Calculated properties

formula  space group  theory  unit cell volume [Å³]  number of formula units Z
Cd3MgS3Se2Zn  No. 8  HSE  501.2  2